When ZrNF (P21/c, No. 14) (temperature: 600, carriers: holes, doping: 19) is calculated with AMSET, without screening, in r2SCAN with spin-orbit coupling, the AMSET-calculated hole mobility μ_h at 600 K is 6 cm²/(V s), the Seebeck coefficient calculated with AMSET at 600 K and a hole concentration of 10¹⁹ cm⁻³ is 531 uV/K and the p-type PF_max (AMSET, 600 K) is 14.7 μW/(cm K²).
We ran AMSET, without screening, in r2SCAN with spin-orbit coupling on Sr4BiNTe (P4/nmm, No. 129) (temperature: 600, carriers: holes, doping: 19) and found that its AMSET-calculated hole mobility μ_h at 600 K is 5 cm²/(V s), its Seebeck coefficient calculated with AMSET at 600 K and a hole concentration of 10¹⁹ cm⁻³ is 398 uV/K and its p-type PF_max (AMSET, 600 K) is 4.0 μW/(cm K²).
We ran AMSET without the carriers' screening of phonons (r2SCAN's bands fitted to HSE06's, with spin-orbit coupling) on Cu3AuO2 (R-3m) (temperature: 600, bands: hse06, carriers: holes, doping: 19) and found that its AMSET-calculated hole mobility μ_h at 600 K is 20 cm²/(V s), its AMSET hole mobility along the second-best axis at 600 K is 23 cm²/(V s), its polar optical phonon (POP) fraction of intrinsic hole scattering at 600 K is 83 %, its intrinsic hole–polar-phonon scattering rate at 600 K is 58.1 per ps, its AMSET-calculated mobility at 600 K for a hole concentration of 10¹⁹ cm⁻³ is 13 cm²/(V s) and its AMSET-predicted p-type electrical conductivity at a carrier density of 10¹⁹ cm⁻³ and T = 600 K is 20 S/cm.
When ScVNi2Sn2 (R3m, No. 160) is calculated with AMSET without the carriers' screening of phonons (r2SCAN's bands fitted to HSE06's, with spin-orbit coupling), the AMSET-calculated hole mobility μ_h at 600 K is 22 cm²/(V s), the p-type PF_max (AMSET, 600 K) is 63.0 μW/(cm K²), the Seebeck coefficient calculated with AMSET at 600 K and a hole concentration of 10¹⁹ cm⁻³ is 489 uV/K, the figure of merit zT at 600 K and optimal hole doping, using an assumed value of κ_l is 1.41, the AMSET hole mobility along the second-best axis at 600 K is 32 cm²/(V s) and the intrinsic hole–polar-phonon scattering rate at 600 K is 40.8 per ps.
When BaZnCl4 (Pnna, No. 52) is calculated with AMSET without the carriers' screening of phonons (r2SCAN's bands fitted to HSE06's, with spin-orbit coupling), the AMSET-calculated hole mobility μ_h at 600 K is 0.0 cm²/(V s), the p-type PF_max (AMSET, 600 K) is 0.3 μW/(cm K²), the Seebeck coefficient calculated with AMSET at 600 K and a hole concentration of 10¹⁹ cm⁻³ is 501 uV/K, the figure of merit zT at 600 K and optimal hole doping, using an assumed value of κ_l is 0.02, the AMSET hole mobility along the second-best axis at 600 K is 0.0 cm²/(V s) and the intrinsic hole–polar-phonon scattering rate at 600 K is 1711.6 per ps.